Within r2SCAN+rVV10, amorphous Ti0.6Zr0.25Al0.15O1.93 (remark: a learned potential made the glass) is found to have a mean Born effective charge (BEC) on aluminum atoms of 3.23 e, a mean Born effective charge (BEC) on oxygen atoms of -2.51 e, a mean Born effective charge (BEC) on titanium atoms of 4.97 e and a mean Born effective charge (BEC) on zirconium atoms of 5.43 e.

HoVO4 (I41/a) was studied in HSE, where its magnetization M equals 0.7 μ_B/atom.